orthorhombic Y2TiO5, Y self-interstitial (Y_i), in the growth that favours it most by r2SCAN with HSE06 band edges (remark: further charges may be stable) -> formation energy with Fermi level at valence band top (charge +3) -8.13 eV, formation energy with Fermi level at valence band top (charge +2) -4.48 eV
TiGeO4 (P21/c), Pm on Ti's site, in the growth that favours it most by r2SCAN with HSE06 band edges (remark: further charges may be stable) -> formation energy with Fermi level at valence band top (charge +1) 5.25 eV, formation energy with Fermi level at valence band top (charge 0) 4.31 eV, formation energy with Fermi level at valence band top (charge -1) 4.84 eV
MgInAlTe4 (#82), Mg vacancy (V_Mg), in the growth that favours it most by r2SCAN+rVV10 with HSE06 band edges (remark: further charges may be stable) -> formation energy with Fermi level at valence band top (charge +4) 1.89 eV, formation energy with Fermi level at valence band top (charge +3) 1.44 eV, formation energy with Fermi level at valence band top (charge +1) 1.13 eV, formation energy with Fermi level at valence band top (charge 0) 1.51 eV, formation energy with Fermi level at valence band top (charge -1) 2.03 eV, formation energy with Fermi level at valence band top (charge -2) 3.12 eV
Cs5BiMo4O16 (#15), Bi-on-Cs antisite defect (Bi_Cs), site 4e at 0 0.06 0.25, in the growth that favours it most by r2SCAN with HSE06 band edges (remark: further charges may be stable) -> formation energy with Fermi level at valence band top (charge +4) -6.74 eV, formation energy with Fermi level at valence band top (charge +2) -4.83 eV, formation energy with Fermi level at valence band top (charge +1) -1.46 eV, formation energy with Fermi level at valence band top (charge 0) 2.26 eV
TaI2Cl2 (#71), Br substitutional on Cl (Br_Cl), in equilibrium with the phases into which the crystal would decompose by r2SCAN+rVV10 with HSE06 band edges (remark: further charges may be stable) -> formation energy with Fermi level at valence band top (charge 0) 0.01 eV
Li2Mg2(SO4)3 (Pbcn), interstitial O, in the growth that favours it most by r2SCAN with HSE06 band edges -> formation energy with Fermi level at valence band top (charge +2) 2.19 eV, formation energy with Fermi level at valence band top (charge +1) 1.94 eV, formation energy with Fermi level at valence band top (charge 0) 3.67 eV, formation energy with Fermi level at valence band top (charge -1) 7.49 eV, formation energy with Fermi level at valence band top (charge -2) 11.69 eV
BaYCuSe3 (#63), N substitutional on Se (N_Se), site 4c at 0 0.93 0.25, in the growth that favours it most by r2SCAN+rVV10 with HSE06 band edges (remark: further charges may be stable) -> formation energy with Fermi level at valence band top (charge 0) 2.87 eV, formation energy with Fermi level at valence band top (charge -1) 3.27 eV
Sr3ZnPtO6 (#167), Sr vacancy (V_Sr), in the growth that favours it most by r2SCAN with HSE06 band edges (remark: further charges may be stable) -> formation energy with Fermi level at valence band top (charge -1) 3.65 eV, formation energy with Fermi level at valence band top (charge -2) 4.67 eV
antifluorite Mg2Ge (Fm-3m), Ga on Ge's site, in the growth that favours it most by r2SCAN with HSE06 band edges -> formation energy with Fermi level at valence band top (charge 0) 0.53 eV, formation energy with Fermi level at valence band top (charge -1) 0.55 eV
rutile SnO2 (P42/mnm), Pt on Sn's site, in the growth that favours it most by r2SCAN with HSE06 band edges -> formation energy with Fermi level at valence band top (charge +2) -0.97 eV, formation energy with Fermi level at valence band top (charge +1) -0.70 eV, formation energy with Fermi level at valence band top (charge 0) 0.52 eV
Ba2GeSb4S10 (#135), S vacancy (V_S), site 16i at 0.02 0.32 0.13, in the growth that favours it most by r2SCAN+rVV10 with HSE06 band edges (remark: further charges may be stable) -> formation energy with Fermi level at valence band top (charge +2) -0.40 eV, formation energy with Fermi level at valence band top (charge +1) 0.27 eV, formation energy with Fermi level at valence band top (charge 0) 0.82 eV
K2AuP (#63), H interstitial (H_i), in the growth that favours it most by r2SCAN+rVV10 with HSE06 band edges (remark: further charges may be stable) -> formation energy with Fermi level at valence band top (charge +1) 0.23 eV, formation energy with Fermi level at valence band top (charge -1) 2.85 eV